First-principles data

orthorhombic CaSiN2 (Cmce, no. 64) | r2SCAN | mean Bader charge (Ca) 1.54 e | mean Bader charge (Si) 3.15 e | mean Bader charge (N) -2.35 e